DFT results

Crystal & Symmetry & Case & Theory & Remark & Result \\
\hline
Ca2MnO6Sb & P21/m, #11 & - & PBEsol+DMFT & not the ground state & largest lasting magnetic moment of any d shell in the paramagnetic regime 3.903 μ_B; max. instantaneous d moment 3.983 μ_B \\
WRhPtNi & I-4m2 & - & PBEsol+DMFT & - & largest lasting magnetic moment of any d shell in the paramagnetic regime 0.089 μ_B; max. instantaneous d moment 1.246 μ_B; quasi-particle mass in units of the bare band mass 1.204 \\
nickel carbide (Ni3C) & R-3c, #167 & - & PBEsol+DMFT & - & largest lasting magnetic moment of any d shell in the paramagnetic regime 0.055 μ_B; max. instantaneous d moment 1.051 μ_B; quasi-particle mass in units of the bare band mass 1.354 \\
Cr2O5Pb & P21/m, #11 & - & PBEsol+DMFT & not the ground state & largest lasting magnetic moment of any d shell in the paramagnetic regime 1.895 μ_B; max. instantaneous d moment 2.286 μ_B \\
Zr2VMnGe2 & P-4m2 & (001) surface, 7.1 Å film & PBEsol+DMFT & - & largest lasting magnetic moment of any d shell in the paramagnetic regime 1.339 μ_B; max. instantaneous d moment 2.389 μ_B; quasi-particle mass in units of the bare band mass 1.673 \\
Mg2Rh4GaSi & P4/mmm & - & PBEsol+DMFT & - & largest lasting magnetic moment of any d shell in the paramagnetic regime 0.031 μ_B; max. instantaneous d moment 1.088 μ_B; quasi-particle mass in units of the bare band mass 1.092 \\
MoPt3 & Pm-3m, #221 & - & PBEsol+DMFT & - & largest lasting magnetic moment of any d shell in the paramagnetic regime 0.833 μ_B; max. instantaneous d moment 1.996 μ_B; quasi-particle mass in units of the bare band mass 1.395 \\
C2OTi4 & C2/m, #12 & - & PBEsol+DMFT & - & largest lasting magnetic moment of any d shell in the paramagnetic regime 0.061 μ_B; max. instantaneous d moment 1.547 μ_B; quasi-particle mass in units of the bare band mass 1.151 \\